r2SCAN predicts that Bi/Si site exchange in Y5Si2Bi (I4/mcm, No. 140) (charge: 0) has an energy to exchange two nearby atoms of 0.91 eV.